DFT results

crystal & space group & functional & remark & result \\
\hline
Co5Ni4 & I4/mmm & DFT (PBEsol) & - & conventional cell volume 186.6 Å³; number of atoms in the cell 18 \\
Hg$_2$Ge$_2$N$_3$As & C2, no. 5 & r2SCAN+rVV10 & - & conventional cell volume 255.9 Å³; number of formula units Z 2; volume per atom 15.99 Å³ \\
B$_6$P$_5$N & P31m, no. 157 & GFN1-xTB (tight binding) & - & conventional cell volume 129.3 Å³; number of formula units Z 1 \\
full-Heusler CrCo$_2$In & - & r2SCAN+rVV10 & - & conventional cell volume 207.0 Å³; number of atoms in the cell 16; volume per atom 12.94 Å³ \\
Sr$_2$RuO$_2$S$_2$ & I4/mmm, no. 139 & CHGNet 0.3.0 (machine-learned potential) & - & conventional cell volume 253.2 Å³; number of formula units Z 2 \\
Gd$_2$FeCoSi$_2$ & P$\bar{4}$m2, no. 115 & r2SCAN meta-GGA & - & conventional cell volume (6 atoms) 107.9 Å³ \\
CaRhSn$_5$ & P4/mmm, no. 123 & OFR2 & - & conventional cell volume 166.0 Å³; number of formula units Z 1; volume per atom 23.71 Å³ \\
Hf2MnCo5B2 & P4/mbm & r2SCAN meta-GGA & - & conventional cell volume 226.4 Å³; number of formula units Z 2; volume per atom 11.32 Å³ \\
Fe$_3$Pt$_2$Pd$_3$ & P$\bar{4}$m2, no. 115 & EAM (force field) & - & conventional cell volume (8 atoms) 107.2 Å³; volume per atom 13.40 Å³ \\
Ga5Ge & Cmmm & r2SCAN meta-GGA & - & conventional cell volume 217.2 Å³; number of formula units Z 2 \\
CdAlBiTe & R3m & HSE06 hybrid DFT & - & conventional cell volume (hexagonal axes) 401.8 Å³; number of formula units Z 3 \\
Tm$_2$Re$_3$Si$_4$ & P2$_1$/c, no. 14 & r2SCAN meta-GGA & - & conventional cell volume (Z = 2) 283.7 Å³ \\
CsH2I & Pmmn & r2SCAN+rVV10 & - & conventional cell volume 240.6 Å³; number of atoms in the cell 8 \\
Be$_7$Al$_2$S$_{10}$ & C2, no. 5 & r2SCAN meta-GGA & - & conventional cell volume (Z = 2) 611.8 Å³ \\
rock-salt SnSb & Fm$\bar{3}$m, no. 225 & r2SCAN meta-GGA & - & conventional cell volume (8 atoms) 231.4 Å³ \\
spinel Ag$_2$WO$_4$ & - & PBE0 & - & conventional cell volume 837.8 Å³; number of formula units Z 8 \\
stannite Cu2CdSiTe4 & I-42m & r2SCAN+rVV10 & - & conventional cell volume 440.8 Å³; number of atoms in the cell 16 \\
TiTaC$_2$ & P4/mmm, no. 123 & DFT (PBEsol) & - & conventional cell volume 41.93 Å³; number of formula units Z 1 \\
tetragonal Ba₂RuSnO₆ & P4/mmm, tetragonal & MACE-MPA-0 (machine-learned potential) & - & conventional cell volume (10 atoms) 141.5 Å³ \\
Sb & Fm$\bar{3}$m, no. 225 & r2SCAN meta-GGA & - & conventional cell volume (4 atoms) 108.4 Å³ \\
TaMo$_3$S$_6$Se$_2$ & Pm, no. 6 & GFN1-xTB (tight binding) & - & conventional cell volume (Z = 1) 214.3 Å³; volume per atom 17.86 Å³ \\
alpha-TiO & C2/m & DFT (PBEsol) & - & conventional cell volume (Z = 10) 209.0 Å³ \\
Al$_2$Se$_3$ & Cc, no. 9 & HSE06+D3 & - & conventional cell volume 474.0 Å³; number of formula units Z 4 \\
Pb$_2$ZrSnO$_6$ & Fm$\bar{3}$m, no. 225 & MACE-MPA-0 (machine-learned potential) & - & conventional cell volume (Z = 4) 576.9 Å³; volume per atom 14.42 Å³ \\
PdPtSe$_2$S$_2$ & P$\bar{1}$, no. 2 & DFT-LDA & doubtful: it relaxed to a cell whose proportions differ from the given one's by over 8% & conventional cell volume 230.7 Å³; number of formula units Z 2 \\
Sr4Ag3Ga & Pmm2 & r2SCAN+SOC & - & conventional cell volume 251.7 Å³; number of formula units Z 1 \\
Ta$_7$Ni & I4/mmm, no. 139 & PET-MAD-S 1.6 (machine-learned potential) & - & conventional cell volume 273.7 Å³; number of atoms in the cell 16 \\
CsAgHfF$_6$ & P312, no. 149 & vdW-DF-cx & - & conventional cell volume (9 atoms) 194.2 Å³ \\
VWAgPt & Pmmm, no. 47 & r2SCAN meta-GGA & - & conventional cell volume (Z = 1) 60.27 Å³ \\
Fe3Rh12Al & P4/mmm & r2SCAN meta-GGA & - & conventional cell volume 216.3 Å³; number of formula units Z 1; volume per atom 13.52 Å³ \\
RbWCl$_6$ & R$\bar{3}$m, no. 166 & r2SCAN meta-GGA & - & conventional cell volume (hexagonal axes) 674.3 Å³; number of atoms in the cell 24; volume per atom 28.10 Å³ \\
Si$_3$As$_4$ & P$\bar{4}$3m, no. 215 & TPSS & - & conventional cell volume (7 atoms) 152.2 Å³ \\